When Ba2Ni2Zn (space group R-3m, No. 166) is calculated with r2SCAN+rVV10 (remark: elastically unstable), the mass per unit volume is 5.39 g/cm^3.
We ran r2SCAN+rVV10 on amorphous Hf0.6La0.27Si0.13O1.865 (remark: a learned potential made the glass) and found that its dens. is 7.55 g/cm^3.